r²SCAN + spin-orbit coupling gives monoclinic CdCu2GeSe3S (Cm) (remark: The undoped crystal's own electrons and holes change the coefficient by 10 μV/K or more up to 10¹⁹ per cm³ at 600 K and up to 10²⁰ at 900 K, and the second set's often at heavier doping and lower temperature too. Those values, of which some even have their sign reversed, hang on the gap, and on giving electrons and holes the same relaxation time. r2SCAN usually makes a gap too narrow. HSE06 gives these bands a gap of 0.97 eV) a smallest eigenvalue of the σ/τ tensor at zero doping and 300 K of 0.0055 ×10¹⁸ per Ω m s, a smallest eigenvalue of the σ/τ tensor at zero doping and 600 K of 0.24 ×10¹⁸ per Ω m s and a smallest eigenvalue of the σ/τ tensor at zero doping and 900 K of 1.0 ×10¹⁸ per Ω m s. r²SCAN + spin-orbit coupling predicts that AuInSe2 (I-42m) has a σ_a/τ (undoped, 900 K) of 0.00016 ×10¹⁸ per Ω m s and an undoped conductivity σ along lattice vector c divided by scattering time τ at 900 K of 0.00025 ×10¹⁸ per Ω m s. HSE06 + spin-orbit coupling gives monoclinic Sr3Si2As4 (C2/c) a σ/τ in the direction of maximum conductivity at zero doping and T = 900 K of 0.0012 ×10¹⁸ per Ω m s, an undoped conductivity-to-relaxation-time ratio in the second most conductive principal direction at 900 K of 0.0010 ×10¹⁸ per Ω m s and a smallest eigenvalue of the σ/τ tensor at zero doping and 900 K of 0.00053 ×10¹⁸ per Ω m s. r²SCAN + spin-orbit coupling predicts that tetragonal LiCa2C3H (P4/mbm) has a relaxation-time-normalized electrical conductivity of the undoped crystal at 900 K of 0.00048 ×10¹⁸ per Ω m s. r²SCAN + spin-orbit coupling gives tetragonal GaCd2AgS4 (I-42m) a relaxation-time-normalized electrical conductivity of the undoped crystal at 900 K of 0.0012 ×10¹⁸ per Ω m s. r²SCAN + spin-orbit coupling predicts that orthorhombic molybdenum trioxide (Cmcm) (remark: The undoped crystal's own electrons and holes change the coefficient by 10 μV/K or more up to 10¹⁸ per cm³ at 300 K, up to 10²⁰ at 600 K and up to 10²⁰ at 900 K, and the second set's often at heavier doping and lower temperature too. Those values, of which some even have their sign reversed, hang on the gap, and on giving electrons and holes the same relaxation time. r2SCAN usually makes a gap too narrow. HSE06 gives these bands a gap of 1.10 eV) has a relaxation-time-normalized electrical conductivity of the undoped crystal at 300 K of 0.013 ×10¹⁸ per Ω m s, a relaxation-time-normalized electrical conductivity of the undoped crystal at 600 K of 0.75 ×10¹⁸ per Ω m s and a relaxation-time-normalized electrical conductivity of the undoped crystal at 900 K of 3.4 ×10¹⁸ per Ω m s. HSE06 + spin-orbit coupling predicts that orthorhombic AlCuTeSe (I2_12_12_1) has a σ_a/τ (undoped, 900 K) of 0.00011 ×10¹⁸ per Ω m s, a b-axis electrical conductivity per relaxation time σ/τ of the undoped material at 900 K of 0.00011 ×10¹⁸ per Ω m s and an undoped conductivity σ along lattice vector c divided by scattering time τ at 900 K of 0.00011 ×10¹⁸ per Ω m s. r²SCAN + spin-orbit coupling predicts that triclinic C6H3CsN2O6 (P-1) (remark: The holes are so heavy that they may hop rather than move in bands, which the calculation assumes) has a relaxation-time-normalized electrical conductivity of the undoped crystal at 900 K of 0.00023 ×10¹⁸ per Ω m s. r²SCAN + spin-orbit coupling gives cubic neodymium nitride (Fm-3m) (remark: The undoped crystal's own electrons and holes change the coefficient by 10 μV/K or more up to 10¹⁹ per cm³ at 300 K, up to 10²⁰ at 600 K and up to 10²⁰ at 900 K, and the second set's often at heavier doping and lower temperature too. Those values, of which some even have their sign reversed, hang on the gap, and on giving electrons and holes the same relaxation time. r2SCAN usually makes a gap too narrow. In the DFT code and without spin-orbit coupling, HSE06 gives these bands a gap of 0.58 eV) a relaxation-time-normalized electrical conductivity of the undoped crystal at 300 K of 0.59 ×10¹⁸ per Ω m s, a relaxation-time-normalized electrical conductivity of the undoped crystal at 600 K of 4.0 ×10¹⁸ per Ω m s and a relaxation-time-normalized electrical conductivity of the undoped crystal at 900 K of 10 ×10¹⁸ per Ω m s. r²SCAN + spin-orbit coupling predicts that monoclinic WBaN3 (C2/m) (remark: The undoped crystal's own electrons and holes change the coefficient by 10 μV/K or more up to 10¹⁸ per cm³ at 900 K, and the second set's often at heavier doping and lower temperature too. Those values hang on the gap, and on giving electrons and holes the same relaxation time. r2SCAN usually makes a gap too narrow. HSE06 gives these bands a gap of 2.02 eV) has a σ/τ in the direction of maximum conductivity at zero doping and T = 900 K of 0.0047 ×10¹⁸ per Ω m s, an undoped conductivity-to-relaxation-time ratio in the second most conductive principal direction at 900 K of 0.0025 ×10¹⁸ per Ω m s and a smallest eigenvalue of the σ/τ tensor at zero doping and 900 K of 0.0012 ×10¹⁸ per Ω m s. HSE06 + spin-orbit coupling predicts that monoclinic ordered AuTe0.5S0.5 (Cm) has a smallest eigenvalue of the σ/τ tensor at zero doping and 300 K of 1.0 ×10¹⁸ per Ω m s, a smallest eigenvalue of the σ/τ tensor at zero doping and 600 K of 2.2 ×10¹⁸ per Ω m s and a smallest eigenvalue of the σ/τ tensor at zero doping and 900 K of 3.8 ×10¹⁸ per Ω m s. r²SCAN + spin-orbit coupling predicts that orthorhombic RhBa4SbO8 (Cmmm) (remark: The undoped crystal's own electrons and holes change the coefficient by 10 μV/K or more up to 10¹⁹ per cm³ at 600 K and up to 10²⁰ at 900 K, and the second set's often at heavier doping and lower temperature too. Those values, of which some even have their sign reversed, hang on the gap, and on giving electrons and holes the same relaxation time. r2SCAN usually makes a gap too narrow. HSE06 gives these bands a gap of 1.84 eV) has an undoped conductivity σ along lattice vector c divided by scattering time τ at 300 K of 0.00046 ×10¹⁸ per Ω m s, an undoped conductivity σ along lattice vector c divided by scattering time τ at 600 K of 0.15 ×10¹⁸ per Ω m s and an undoped conductivity σ along lattice vector c divided by scattering time τ at 900 K of 1.3 ×10¹⁸ per Ω m s. r²SCAN + spin-orbit coupling predicts that monoclinic Sc3Cu2CsTe6 (C2/m) (remark: The undoped crystal's own electrons and holes change the coefficient by 10 μV/K or more up to 10¹⁹ per cm³ at 300 K, up to 10¹⁹ at 600 K and up to 10²⁰ at 900 K, and the second set's often at heavier doping and lower temperature too. Those values hang on the gap, and on giving electrons and holes the same relaxation time. r2SCAN usually makes a gap too narrow. HSE06 gives these bands a gap of 0.47 eV) has a smallest eigenvalue of the σ/τ tensor at zero doping and 300 K of 0.12 ×10¹⁸ per Ω m s, a smallest eigenvalue of the σ/τ tensor at zero doping and 600 K of 0.68 ×10¹⁸ per Ω m s and a smallest eigenvalue of the σ/τ tensor at zero doping and 900 K of 1.6 ×10¹⁸ per Ω m s. r²SCAN + spin-orbit coupling predicts that orthorhombic ordered Sr0.5Ca1.5Sn (Pmc2_1) (remark: The undoped crystal's own electrons and holes change the coefficient by 10 μV/K or more up to 10¹⁸ per cm³ at 600 K and up to 10¹⁹ at 900 K, and the second set's often at heavier doping and lower temperature too. Those values, of which some even have their sign reversed, hang on the gap, and on giving electrons and holes the same relaxation time. r2SCAN usually makes a gap too narrow. HSE06 gives these bands a gap of 0.57 eV) has a relaxation-time-normalized electrical conductivity of the undoped crystal at 300 K of 0.00015 ×10¹⁸ per Ω m s, a relaxation-time-normalized electrical conductivity of the undoped crystal at 600 K of 0.044 ×10¹⁸ per Ω m s and a relaxation-time-normalized electrical conductivity of the undoped crystal at 900 K of 0.39 ×10¹⁸ per Ω m s. HSE06 + spin-orbit coupling gives rhombohedral Sb2TeSe2 (R3m) a σ_a/τ (undoped, 300 K) of 0.0027 ×10¹⁸ per Ω m s, a σ_a/τ (undoped, 600 K) of 0.16 ×10¹⁸ per Ω m s, a σ_a/τ (undoped, 900 K) of 0.95 ×10¹⁸ per Ω m s, an undoped conductivity σ along lattice vector c divided by scattering time τ at 300 K of 0.0015 ×10¹⁸ per Ω m s, an undoped conductivity σ along lattice vector c divided by scattering time τ at 600 K of 0.081 ×10¹⁸ per Ω m s and an undoped conductivity σ along lattice vector c divided by scattering time τ at 900 K of 0.44 ×10¹⁸ per Ω m s. HSE06 gives Li3TbBi2 (P-3m1) a σ_a/τ (undoped, 300 K) of 0.78 ×10¹⁸ per Ω m s, a σ_a/τ (undoped, 600 K) of 2.8 ×10¹⁸ per Ω m s, a σ_a/τ (undoped, 900 K) of 5.8 ×10¹⁸ per Ω m s, an undoped conductivity σ along lattice vector c divided by scattering time τ at 300 K of 2.5 ×10¹⁸ per Ω m s, an undoped conductivity σ along lattice vector c divided by scattering time τ at 600 K of 7.5 ×10¹⁸ per Ω m s and an undoped conductivity σ along lattice vector c divided by scattering time τ at 900 K of 13 ×10¹⁸ per Ω m s. HSE06 + spin-orbit coupling gives trigonal phosphorus (P-3m1) a σ_a/τ (undoped, 600 K) of 0.0070 ×10¹⁸ per Ω m s, a σ_a/τ (undoped, 900 K) of 0.16 ×10¹⁸ per Ω m s, an undoped conductivity σ along lattice vector c divided by scattering time τ at 600 K of 0.0090 ×10¹⁸ per Ω m s and an undoped conductivity σ along lattice vector c divided by scattering time τ at 900 K of 0.21 ×10¹⁸ per Ω m s. r²SCAN + spin-orbit coupling gives MnP4 (Cc) (remark: The undoped crystal's own electrons and holes change the coefficient by 10 μV/K or more up to 10¹⁸ per cm³ at 600 K and up to 10¹⁹ at 900 K, and the second set's often at heavier doping and lower temperature too. Those values hang on the gap, and on giving electrons and holes the same relaxation time. r2SCAN usually makes a gap too narrow. HSE06 gives these bands a gap of 1.70 eV) a σ/τ in the direction of maximum conductivity at zero doping and T = 600 K of 0.0096 ×10¹⁸ per Ω m s, a σ/τ in the direction of maximum conductivity at zero doping and T = 900 K of 0.17 ×10¹⁸ per Ω m s, an undoped conductivity-to-relaxation-time ratio in the second most conductive principal direction at 600 K of 0.0083 ×10¹⁸ per Ω m s, an undoped conductivity-to-relaxation-time ratio in the second most conductive principal direction at 900 K of 0.14 ×10¹⁸ per Ω m s, a smallest eigenvalue of the σ/τ tensor at zero doping and 600 K of 0.0052 ×10¹⁸ per Ω m s and a smallest eigenvalue of the σ/τ tensor at zero doping and 900 K of 0.085 ×10¹⁸ per Ω m s. r²SCAN + spin-orbit coupling gives orthorhombic MgBiO3 (Pnma) (remark: The undoped crystal's own electrons and holes change the coefficient by 10 μV/K or more up to 10²¹ per cm³ at 300 K, up to 10²¹ at 600 K and up to 10²¹ at 900 K, and the second set's often at heavier doping and lower temperature too. Those values hang on the overlap, and on giving electrons and holes the same relaxation time. r2SCAN can close a real gap. HSE06 gives these bands no gap) a σ_a/τ (undoped, 300 K) of 76 ×10¹⁸ per Ω m s, a σ_a/τ (undoped, 600 K) of 96 ×10¹⁸ per Ω m s, a σ_a/τ (undoped, 900 K) of 100 ×10¹⁸ per Ω m s, a b-axis electrical conductivity per relaxation time σ/τ of the undoped material at 300 K of 29 ×10¹⁸ per Ω m s, a b-axis electrical conductivity per relaxation time σ/τ of the undoped material at 600 K of 34 ×10¹⁸ per Ω m s and a b-axis electrical conductivity per relaxation time σ/τ of the undoped material at 900 K of 38 ×10¹⁸ per Ω m s. HSE06 + spin-orbit coupling gives monoclinic BiZnBa2P (P2_1/m) a σ/τ in the direction of maximum conductivity at zero doping and T = 600 K of 0.032 ×10¹⁸ per Ω m s, a σ/τ in the direction of maximum conductivity at zero doping and T = 900 K of 0.46 ×10¹⁸ per Ω m s, an undoped conductivity-to-relaxation-time ratio in the second most conductive principal direction at 600 K of 0.0081 ×10¹⁸ per Ω m s, an undoped conductivity-to-relaxation-time ratio in the second most conductive principal direction at 900 K of 0.11 ×10¹⁸ per Ω m s, a smallest eigenvalue of the σ/τ tensor at zero doping and 600 K of 0.0059 ×10¹⁸ per Ω m s and a smallest eigenvalue of the σ/τ tensor at zero doping and 900 K of 0.075 ×10¹⁸ per Ω m s. HSE06 gives hexagonal PbCuSm (P6_3mc) a relaxation-time-normalized electrical conductivity of the undoped crystal at 300 K of 82 ×10¹⁸ per Ω m s, a relaxation-time-normalized electrical conductivity of the undoped crystal at 600 K of 83 ×10¹⁸ per Ω m s and a relaxation-time-normalized electrical conductivity of the undoped crystal at 900 K of 84 ×10¹⁸ per Ω m s. HSE06 + spin-orbit coupling gives Sb4Te3Se3 (Cm) a relaxation-time-normalized electrical conductivity of the undoped crystal at 300 K of 0.19 ×10¹⁸ per Ω m s, a relaxation-time-normalized electrical conductivity of the undoped crystal at 600 K of 0.67 ×10¹⁸ per Ω m s and a relaxation-time-normalized electrical conductivity of the undoped crystal at 900 K of 1.7 ×10¹⁸ per Ω m s. r²SCAN + spin-orbit coupling predicts that monoclinic Sn2Mg2AsP3 (C2) has a σ/τ in the direction of maximum conductivity at zero doping and T = 900 K of 0.00031 ×10¹⁸ per Ω m s, an undoped conductivity-to-relaxation-time ratio in the second most conductive principal direction at 900 K of 0.00028 ×10¹⁸ per Ω m s and a smallest eigenvalue of the σ/τ tensor at zero doping and 900 K of 0.00025 ×10¹⁸ per Ω m s. r²SCAN + spin-orbit coupling predicts that CaIrIn4 (Pmma) (remark: The undoped crystal's own electrons and holes change the coefficient by 10 μV/K or more up to 10²¹ per cm³ at 300 K, up to 10²¹ at 600 K and up to 10²¹ at 900 K, and the second set's often at heavier doping and lower temperature too. Those values, of which some even have their sign reversed, hang on the overlap, and on giving electrons and holes the same relaxation time. HSE06 gives these bands no gap) has an undoped conductivity σ along lattice vector c divided by scattering time τ at 300 K of 180 ×10¹⁸ per Ω m s, an undoped conductivity σ along lattice vector c divided by scattering time τ at 600 K of 180 ×10¹⁸ per Ω m s and an undoped conductivity σ along lattice vector c divided by scattering time τ at 900 K of 180 ×10¹⁸ per Ω m s.